First-principles data

r²SCAN predicts that VTaO5 (No. 129) has a net moment of 0.00 μB per formula unit.